Calculated properties

Ni2CuBr6 (P-1, no. 2)
functional: r2SCAN+U+rVV10 shifted to the HSE06 gap
calculated absorption threshold measured from the band-gap energy: 0.13 eV
energy at which direct absorption first reaches 10 per micrometre: 2.50 eV
α_dir(589 nm): 3.2 per μm
η_max of an ideal 0.5 μm thick solar cell (direct transitions only): 19.8 %

CeS2I2 (P-1, no. 2)
functional: r2SCAN+rVV10 shifted to the HSE06 gap
calculated absorption threshold measured from the band-gap energy: 0.16 eV
energy at which direct absorption first reaches 10 per micrometre: 2.01 eV
α_dir(589 nm): 16 per μm
η_max of an ideal 0.5 μm thick solar cell (direct transitions only): 24.7 %

Sm10S19 (P42/n, no. 86)
functional: r2SCAN shifted to the HSE06 gap
remark: 4f levels left out
calculated absorption threshold measured from the band-gap energy: 1.16 eV
energy at which direct absorption first reaches 10 per micrometre: 2.68 eV
α_dir(589 nm): 0.21 per μm
η_max of an ideal 0.5 μm thick solar cell (direct transitions only): 8.2 %

K2Rh3S4 (Fmmm)
functional: r2SCAN shifted to the HSE06 gap
calculated absorption threshold measured from the band-gap energy: 0.59 eV
energy at which direct absorption first reaches 10 per micrometre: 2.39 eV
α_dir(589 nm): 4.3 per μm
η_max of an ideal 0.5 μm thick solar cell (direct transitions only): 15.8 %

Lu3GdS6 (P21/m, no. 11)
functional: r2SCAN shifted to the HSE06 gap
calculated absorption threshold measured from the band-gap energy: 0.74 eV
energy at which direct absorption first reaches 10 per micrometre: 3.57 eV
α_dir(589 nm): 0.045 per μm
η_max of an ideal 0.5 μm thick solar cell (direct transitions only): 9.6 %

AlBaLiP2 (C2/m, no. 12)
functional: r2SCAN shifted to the HSE06 gap
calculated absorption threshold measured from the band-gap energy: 0.67 eV
energy at which direct absorption first reaches 10 per micrometre: 2.76 eV
α_dir(589 nm): 0.87 per μm
η_max of an ideal 0.5 μm thick solar cell (direct transitions only): 20.6 %

RuCo2Ba3O9 (Cm, no. 8)
functional: r2SCAN+U shifted to the HSE06 gap
calculated absorption threshold measured from the band-gap energy: 0.07 eV
energy at which direct absorption first reaches 10 per micrometre: 2.86 eV
α_dir(589 nm): 0.00 per μm
η_max of an ideal 0.5 μm thick solar cell (direct transitions only): 8.6 %

SnSr2Te2S2 (P21/m, no. 11)
functional: r2SCAN+rVV10 shifted to the HSE06 gap
calculated absorption threshold measured from the band-gap energy: 0.70 eV
energy at which direct absorption first reaches 10 per micrometre: 2.16 eV
α_dir(589 nm): 3.3 per μm
η_max of an ideal 0.5 μm thick solar cell (direct transitions only): 15.4 %

MnTlNa2O4 (P2/m, no. 10)
functional: r2SCAN+U shifted to the HSE06 gap
calculated absorption threshold measured from the band-gap energy: 1.08 eV
energy at which direct absorption first reaches 10 per micrometre: 3.92 eV
α_dir(589 nm): 0.19 per μm
η_max of an ideal 0.5 μm thick solar cell (direct transitions only): 6.4 %

InAgBaSe3 (P21/m, no. 11)
functional: r2SCAN+rVV10 shifted to the HSE06 gap
calculated absorption threshold measured from the band-gap energy: 0.38 eV
energy at which direct absorption first reaches 10 per micrometre: 2.64 eV
α_dir(589 nm): 2.0 per μm
η_max of an ideal 0.5 μm thick solar cell (direct transitions only): 22.1 %

YHS (P-6m2)
functional: r2SCAN shifted to the HSE06 gap
calculated absorption threshold measured from the band-gap energy: 0.57 eV
energy at which direct absorption first reaches 10 per micrometre: 3.98 eV
α_dir(589 nm): 0.00 per μm
η_max of an ideal 0.5 μm thick solar cell (direct transitions only): 3.0 %

Pd2SrF8 (C2/m, no. 12)
functional: r2SCAN shifted to the HSE06 gap
calculated absorption threshold measured from the band-gap energy: 0.02 eV
energy at which direct absorption first reaches 10 per micrometre: 3.27 eV
α_dir(589 nm): 0.00 per μm
η_max of an ideal 0.5 μm thick solar cell (direct transitions only): 2.4 %

AgCa2SbO6 (P21/m, no. 11)
functional: r2SCAN shifted to the HSE06 gap
calculated absorption threshold measured from the band-gap energy: 0.03 eV
energy at which direct absorption first reaches 10 per micrometre: 2.04 eV
η_max of an ideal 0.5 μm thick solar cell (direct transitions only): 26.6 %

PaNi2Na2S4 (C2/m, no. 12)
functional: r2SCAN shifted to the HSE06 gap
calculated absorption threshold measured from the band-gap energy: 0.03 eV
energy at which direct absorption first reaches 10 per micrometre: 0.93 eV
α_dir(589 nm): 20 per μm
η_max of an ideal 0.5 μm thick solar cell (direct transitions only): 27.9 %

BaCa4Co2N4 (P4/ncc)
functional: r2SCAN shifted to the HSE06 gap
calculated absorption threshold measured from the band-gap energy: 0.03 eV
energy at which direct absorption first reaches 10 per micrometre: 2.36 eV
α_dir(589 nm): 7.8 per μm
η_max of an ideal 0.5 μm thick solar cell (direct transitions only): 27.1 %

GaInSe3 (C2/m, no. 12)
functional: r2SCAN+rVV10 shifted to the HSE06 gap
calculated absorption threshold measured from the band-gap energy: 0.18 eV
energy at which direct absorption first reaches 10 per micrometre: 2.38 eV
α_dir(589 nm): 2.5 per μm
η_max of an ideal 0.5 μm thick solar cell (direct transitions only): 25.8 %